Simulation summary

At the r2SCAN meta-GGA level, LiAu$_7$Al$_2$(316) surface (I4/mmm) shows a WF of 4.6 eV.
According to r2SCAN meta-GGA, LaMg$_2$(10$\bar{1}$1) surface (P6$_3$/mmc) (outermost layer La, subsurface LaMg) has a WF of 3.0 eV.
At the r2SCAN meta-GGA level, YAuGe(0001) surface (P6$_3$mc) (outermost layer Y, subsurface Ge) shows a WF of 3.5 eV.
According to GGA-PBEsol, a (101) film of Co2PtNi2Al5 (about 8 Å thick (on the ordered crystal's own axes)) has a WF of 4.2 eV.
At the r2SCAN meta-GGA level, FePd$_5$(010) surface (Cmmm) (22.9 Å thick layer) shows a WF of 4.8 eV.
According to r2SCAN meta-GGA, Sc$_2$Ru$_3$Si(10$\bar{1}$1) surface (P6$_3$/mmc) has a WF of 3.4 eV.
At the r2SCAN meta-GGA level, Ti$_4$Mo$_3$Co(01$\bar{1}$2) surface (R$\bar{3}$m) shows a WF of 3.8 eV.
According to HSE06 hybrid DFT, Sc$_2$ZrAl$_5$(100) surface (I4/mmm) (8.2 Å thick layer) has a WF of 3.8 eV.
According to r2SCAN meta-GGA, the (131) surface of Zr5TaN6 (C2/m) (ending in Zr5TaN6 over Zr5TaN6) has a WF of 2.3 eV.
At the r2SCAN meta-GGA level, HoHg$_3$(0001) surface (P6$_3$/mmc) (outermost layer HoHg$_3$, subsurface HoHg$_3$) shows a WF of 3.9 eV.
At the r2SCAN meta-GGA level, CrAlGe(110) surface (Fdd2) shows a WF of 4.4 eV.
According to r2SCAN meta-GGA, Y$_{10}$In$_3$Sn$_3$(10$\bar{1}$1) surface (P$\bar{6}$2m) (outermost layer Y, subsurface In, Y, YSn, Y, In, Y, Y and Sn) has a WF of 3.2 eV.
At the r2SCAN meta-GGA level, Li$_2$Ag$_4$In$_3$(203) surface (C2/m) shows a WF of 4.0 eV.
At the r2SCAN meta-GGA level, the (-221) surface of YMoN2 (P-1) shows a WF of 2.3 eV.
At the HISS level, HfTa$_4$Nb$_5$(101) surface (P4/mmm) (12.9 Å thick layer) shows a WF of 3.7 eV.
At the r2SCAN meta-GGA level, SrCu$_4$Sn$_2$(110) surface (I4/mcm) shows a WF of 2.6 eV.